Calculated properties

* MoF5 (C2/m): RPBE (remark: it relaxed far from the starting structure) E_f -2.44 eV atom⁻¹; vs experimental value: formation enthalpy = -1385 kJ/mol
* MgO8RbS2 (P-3): r2SCAN E_f -1.83 eV atom⁻¹
* silver lithium rhodium hydride (Ag2LiRhH6) (P-3m1): optB88-vdW E_f -0.02 eV atom⁻¹
* Sc-Ni-Cu compound Sc2Ni2Cu (C2/c): r2SCAN E_f -0.39 eV atom⁻¹
* AgAsSe2 (R-3m): r2SCAN E_f -0.08 eV atom⁻¹; vs experimental value: AgAsSe2 (phase not stated): formation enthalpy = -54.4 kJ/mol (298 K, EMF)
* Pd-Cu-Au compound PdCuAu2 (P4/mmm): r2SCAN E_f -0.10 eV atom⁻¹
* B2NTi4 (C2/m): r2SCAN E_f -1.12 eV atom⁻¹
* Sc-Ni-Li compound ScNi4Li (F-43m): r2SCAN E_f -0.32 eV atom⁻¹
* FeTa3O6F6 (P-1): r2SCAN+U+rVV10 E_f -3.12 eV atom⁻¹
* lithium scandium nickel germanide (LiScNiGe) (F-43m): MACE-MPA-0+D3(BJ) (machine-learned potential) E_f -0.71 eV atom⁻¹
* Sr-Pt-Ag compound SrPt3Ag2 (P6/mmm): r2SCAN E_f -0.47 eV atom⁻¹
* Pd-Cd-Ag compound Pd4Cd3Ag2 (Immm): PET-MAD-S 1.6 (machine-learned potential) E_f -0.28 eV atom⁻¹
* CrO5P (Pnma): r2SCAN+U E_f -2.08 eV atom⁻¹
* Pd8Zn (I4/mmm): r2SCAN E_f -0.17 eV atom⁻¹
* GaNaO6Te2 (Pbca): r2SCAN E_f -1.51 eV atom⁻¹
* NiCuSb2 (P-3m1): r2SCAN E_f -0.13 eV atom⁻¹
* NiCr2O4 (Imma): r2SCAN+U E_f -2.03 eV atom⁻¹; vs experimental value: NiCr2O4 (phase not stated): formation enthalpy = -1392 kJ/mol, or -2.0617 eV/atom (298 K)
* ordered Hg0.5Cd0.5Te0.5Se0.5 (R3m): r2SCAN+rVV10 E_f -0.40 eV atom⁻¹
* rubidium protactinium selenide (RbPa2Se5) (Immm): r2SCAN+rVV10 E_f -1.62 eV atom⁻¹
* AlAs2In2N (P-3m1): RPA@r2SCAN E_f 0.05 eV atom⁻¹
* thallium magnesium chloride (Tl4MgCl6) (Im-3m): r2SCAN+rVV10 E_f -1.41 eV atom⁻¹
* K2ZnTe2 (Ibam): r2SCAN+rVV10 E_f -1.03 eV atom⁻¹
* AlGa3Sb2SnTe (Cm): PBEsol E_f -0.11 eV atom⁻¹
* Nb2Ru (P-3m1): r2SCAN E_f -0.28 eV atom⁻¹
* La3O12Si2Y2 (C2/m): optB88-vdW (remark: doubtful: it includes the strain energy of another functional's geometry) E_f -3.44 eV atom⁻¹
* AsCuGeSe (Pmn2_1): HSE06 E_f -0.21 eV atom⁻¹
* Na3SrTa4O12 (Im-3): r2SCAN E_f -2.98 eV atom⁻¹
* CuSiO3·H2O (R-3): r2SCANh E_f -1.74 eV atom⁻¹; vs experimental value: formation enthalpy = -324.8 kcal/mol for CuSiO3(H2O) (dioptase)
* calcium indium selenide (CaIn2Se4) (I422): PET-OMat-S (machine-learned potential) E_f -0.88 eV atom⁻¹
* yttrium platinum copper silicide (Y2Pt4CuSi3) (P-4m2): r2SCAN E_f -1.07 eV atom⁻¹
* C5H4INO (P2_1/c): r2SCAN+rVV10 E_f -0.09 eV atom⁻¹
* cadmium stannate (Pbam): r2SCAN E_f -1.55 eV atom⁻¹